DFT results

According to r²SCAN, AlMo4 in I4/m has a lightness (L*) of 83, a CIELAB a* (+ red, − green) of -1, a colour coordinate b* of 3 and a C*ab of 3.
According to r²SCAN, InZn3Sc4 in R-3m has a lightness (L*) of 76, a CIELAB a* (+ red, − green) of 2, a colour coordinate b* of 3 and a C*ab of 4.
According to r²SCAN, Ga3MgSr in I-4m2 has a lightness (L*) of 81, a CIELAB a* (+ red, − green) of -1, a colour coordinate b* of 0.00 and a C*ab of 1.
At the r²SCAN level, Sn4AlPd2 in R-3m shows a lightness (L*) of 87, a CIELAB a* (+ red, − green) of -1, a colour coordinate b* of 1 and a C*ab of 2.
At the r²SCAN level, Al4CuIrCa2 in Amm2 shows a lightness (L*) of 75, a CIELAB a* (+ red, − green) of 6, a colour coordinate b* of 3 and a C*ab of 7.
At the r²SCAN level, NiZrB4 in Pbam shows a lightness (L*) of 72, a CIELAB a* (+ red, − green) of 0.00, a colour coordinate b* of 6 and a C*ab of 6.
At the r²SCAN level, IrRh2V in Cmcm shows a lightness (L*) of 88, a CIELAB a* (+ red, − green) of -1, a colour coordinate b* of -1 and a C*ab of 2.
According to r²SCAN, Al2Ti5C3 in R-3m has a lightness (L*) of 73, a CIELAB a* (+ red, − green) of 2, a colour coordinate b* of -2 and a C*ab of 2.
According to r²SCAN, Zr3Zn3N in Fd-3m has a lightness (L*) of 75, a CIELAB a* (+ red, − green) of -2, a colour coordinate b* of 13 and a C*ab of 13.
At the r²SCAN level, InCuCoZr in F-43m shows a lightness (L*) of 73, a CIELAB a* (+ red, − green) of -1, a colour coordinate b* of 4 and a C*ab of 4.
At the r²SCAN level, AlV3 in Pm-3n shows a lightness (L*) of 80, a CIELAB a* (+ red, − green) of -2, a colour coordinate b* of 2 and a C*ab of 3.
According to r²SCAN, LaPdSi3 in I4mm has a lightness (L*) of 79, a CIELAB a* (+ red, − green) of 0.00, a colour coordinate b* of 1 and a C*ab of 1.
At the r2SCAN+rVV10 level, La6GeSi2Br3 in C2/m shows a lightness (L*) of 61, a CIELAB a* (+ red, − green) of 2, a colour coordinate b* of -7 and a C*ab of 7.
According to r²SCAN, TlPt5Si in P4/mmm has a lightness (L*) of 82, a CIELAB a* (+ red, − green) of -1 and a C*ab of 1.
At the r²SCAN level, β-Be shows a lightness (L*) of 69, a CIELAB a* (+ red, − green) of 3, a colour coordinate b* of -3 and a C*ab of 5.
At the r²SCAN level, Mg2Pd2Au3 in C2/m shows a lightness (L*) of 81, a CIELAB a* (+ red, − green) of 0.00, a colour coordinate b* of 6 and a C*ab of 6.
At the r²SCAN level, Pt2PdSr2 in C2/c shows a lightness (L*) of 73, a CIELAB a* (+ red, − green) of 1, a colour coordinate b* of 3 and a C*ab of 4.
At the r²SCAN level, SrMnCuAs2 in I-4m2 shows a lightness (L*) of 63, a CIELAB a* (+ red, − green) of -1, a colour coordinate b* of -5 and a C*ab of 5.
At the r²SCAN level, Ti4RhCu in Cmmm shows a lightness (L*) of 83, a CIELAB a* (+ red, − green) of -4, a colour coordinate b* of 5 and a C*ab of 7.
At the r²SCAN level, Ga3ZnSc3Ge2 in P-62m shows a lightness (L*) of 79, a CIELAB a* (+ red, − green) of 1, a colour coordinate b* of -1 and a C*ab of 1.
According to r²SCAN, Pt6CuIn in P4/mmm has a lightness (L*) of 84, a CIELAB a* (+ red, − green) of 1, a colour coordinate b* of 3 and a C*ab of 3.
According to r²SCAN, AuYSrSi3 in Fmmm has a lightness (L*) of 73, a CIELAB a* (+ red, − green) of -3, a colour coordinate b* of -2 and a C*ab of 3.
According to r²SCAN, BiAl2Ca6 in Immm has a lightness (L*) of 76, a CIELAB a* (+ red, − green) of -1, a colour coordinate b* of -3 and a C*ab of 3.
According to r²SCAN, Ag2PdY in I4/mmm has a lightness (L*) of 76, a CIELAB a* (+ red, − green) of 0.00, a colour coordinate b* of 5 and a C*ab of 5.